At the r2SCAN level, an orthorhombic indium gallium nitride InGaN2(130) slab (Pmc21) shows a surface energy of 1.6 J/m².
According to r2SCAN, orthorhombic intermetallic La2RhIn (Cmcm) has a formation energy of -0.7 eV per atom.